monoclinic K2MgP2S6 (P2_1/c); r2SCAN+rVV10; calculated band-gap energy: 3.46 eV
chalcopyrite CuInTe2(110)/trigonal Te(10-10) junction; r2SCAN+rVV10 with HSE06 band edges; valence band offset ΔEv (positive if lower in the substrate): 0.06 eV; conduction band offset ΔEc (positive if lower in the substrate): 0.48 eV
triclinic CaFeP2O7 (P-1); r2SCAN+U; average vibrational frequency of the calcium atoms: 193 1/cm; average vibrational frequency of the iron atoms: 188 1/cm; average vibrational frequency of the phosphorus atoms: 645 1/cm; average vibrational frequency of the oxygen atoms: 518 1/cm
rhombohedral Rb6PuO6 (R-3); r2SCAN+U; net magnetization: 0.083 T
Zr4Co2AsP (Pm); DFT-r2SCAN; largest spin magnetic moment in an atom-centered sphere: 1.13 μB
NaTl2GdF6 (I4/m); DFT-r2SCAN; formation energy per atom: -3.07 eV per atom
P-3m1 SrMg2Sb2(0001) on P-1 HfZrO4(110) [baddeleyite (110)]; r2SCAN+rVV10; W_sep: 1.19 J m-2; minimum atom–atom distance between film and substrate: 1.93 Å; interface dipole: 0.96 eV
MgBe3Se4 (Pm); r2SCAN+rVV10; formation energy per atom: -1.00 eV per atom